Computed values

Task: estimate the DFT-r2SCAN result for B2CCo2Y (I4/mmm, no. 139).
Answer: single-crystal elastic constant C11 308 GPa, single-crystal elastic constant C12 151 GPa, single-crystal elastic constant C13 131 GPa, single-crystal elastic constant C33 282 GPa, single-crystal elastic constant C44 68.7 GPa and single-crystal elastic constant C66 154 GPa